Calculated properties

Formula  Space group  Method  Result
NbAl  Cmmm, No. 65  r2SCAN  4d orbital population per Nb atom (occupied states) 4.4; normalized first moment of the occupied Nb 4d projected density of states about EF -2.30 eV; 3p orbital population per Al atom (occupied states) 2.1; normalized first moment of the occupied Al 3p projected density of states about EF -3.43 eV
Mg2RuRhAs2  Ibam, No. 72  r2SCAN  4d orbital population per Ru atom (occupied states) 7.5; normalized first moment of the occupied Ru 4d projected density of states about EF -2.85 eV; 4d orbital population per Rh atom (occupied states) 8.4; normalized first moment of the occupied Rh 4d projected density of states about EF -3.14 eV; 4s orbital population per As atom (occupied states) 1.7; normalized first moment of the occupied As 4s projected density of states about EF -12.27 eV
Ba6IrCu  R-3, No. 148  r2SCAN  5p orbital population per Ba atom (occupied states) 6.0; normalized first moment of the occupied Ba 5p projected density of states about EF -14.33 eV; 5d orbital population per Ir atom (occupied states) 8.9; normalized first moment of the occupied Ir 5d projected density of states about EF -1.99 eV; 3d orbital population per Cu atom (occupied states) 9.9; normalized first moment of the occupied Cu 3d projected density of states about EF -2.79 eV
CrCo2Ni6  Fmmm  r2SCAN  3d orbital population per Cr atom (occupied states) 5.1; normalized first moment of the occupied Cr 3d projected density of states about EF -2.80 eV; 3d orbital population per Co atom (occupied states) 7.7; normalized first moment of the occupied Co 3d projected density of states about EF -3.01 eV; 3d orbital population per Ni atom (occupied states) 8.8; normalized first moment of the occupied Ni 3d projected density of states about EF -2.33 eV
Ba2PaZrO6  P4/mmm  r2SCAN  5p orbital population per Ba atom (occupied states) 5.9; normalized first moment of the occupied Ba 5p projected density of states about EF -15.28 eV; 6d orbital population per Pa atom (occupied states) 1.5; normalized first moment of the occupied Pa 6d projected density of states about EF -6.79 eV; 5f orbital population per Pa atom (occupied states) 1.9; normalized first moment of the occupied Pa 5f projected density of states about EF -3.17 eV
Y6Rh5Ga  Immm, No. 71  r2SCAN  4p orbital population per Ga atom (occupied states) 2.3; normalized first moment of the occupied Ga 4p projected density of states about EF -2.25 eV
Rb3Ce2SnS6  C2/m, No. 12  r2SCAN+rVV10  4p orbital population per Rb atom (occupied states) 6.0; normalized first moment of the occupied Rb 4p projected density of states about EF -11.17 eV; 5d orbital population per Ce atom (occupied states) 2.0; 4f orbital population per Ce atom (occupied states) 1.1; normalized first moment of the occupied Ce 4f projected density of states about EF -0.84 eV; 5s orbital population per Sn atom (occupied states) 1.9
Sc6CoGa5  Cmmm, No. 65  r2SCAN  4p orbital population per Ga atom (occupied states) 2.5; normalized first moment of the occupied Ga 4p projected density of states about EF -2.53 eV
Hf2PdAl3  P63/mmc, No. 194  r2SCAN  5d orbital population per Hf atom (occupied states) 3.1; normalized first moment of the occupied Hf 5d projected density of states about EF -1.83 eV; 4d orbital population per Pd atom (occupied states) 9.2; normalized first moment of the occupied Pd 4d projected density of states about EF -3.99 eV; 3p orbital population per Al atom (occupied states) 2.3; normalized first moment of the occupied Al 3p projected density of states about EF -3.46 eV
Tl2FeSnF6  Pmmn, No. 59  r2SCAN+U  5s orbital population per Sn atom (occupied states) 1.6; normalized first moment of the occupied Sn 5s projected density of states about the VBM -4.70 eV; 5p orbital population per Sn atom (occupied states) 0.9; normalized first moment of the occupied Sn 5p projected density of states about the VBM -5.06 eV; 2p orbital population per F atom (occupied states) 5.7; normalized first moment of the occupied F 2p projected density of states about the VBM -5.14 eV
La3CuO  Pnma, No. 62  r2SCAN  2p orbital population per O atom (occupied states) 4.7; normalized first moment of the occupied O 2p projected density of states about EF -5.10 eV
Rb6SnF12  R-3, No. 148  r2SCAN  2p orbital population per F atom (occupied states) 5.7; normalized first moment of the occupied F 2p projected density of states about EF -2.37 eV
TiV2Ga  Ama2, No. 40  r2SCAN  4p orbital population per Ga atom (occupied states) 2.8; normalized first moment of the occupied Ga 4p projected density of states about EF -2.72 eV
La2Pd3PtIn2  P3m1  r2SCAN  5d orbital population per Pt atom (occupied states) 9.0; normalized first moment of the occupied Pt 5d projected density of states about EF -3.26 eV; 5s orbital population per In atom (occupied states) 1.2; normalized first moment of the occupied In 5s projected density of states about EF -6.02 eV; 5p orbital population per In atom (occupied states) 2.0; normalized first moment of the occupied In 5p projected density of states about EF -2.76 eV
BaPt2AlSn  P21/m  r2SCAN  5p orbital population per Ba atom (occupied states) 5.9; normalized first moment of the occupied Ba 5p projected density of states about EF -13.40 eV; 5d orbital population per Pt atom (occupied states) 9.2; normalized first moment of the occupied Pt 5d projected density of states about EF -3.37 eV; 3p orbital population per Al atom (occupied states) 2.1; normalized first moment of the occupied Al 3p projected density of states about EF -3.28 eV
LaNiPtGa2  P4/nmm, No. 129  r2SCAN  5d orbital population per La atom (occupied states) 2.2; normalized first moment of the occupied La 5d projected density of states about EF -2.63 eV; 4f orbital population per La atom (occupied states) 0.2; normalized first moment of the occupied La 4f projected density of states about EF -1.72 eV; 3d orbital population per Ni atom (occupied states) 8.9; normalized first moment of the occupied Ni 3d projected density of states about EF -1.78 eV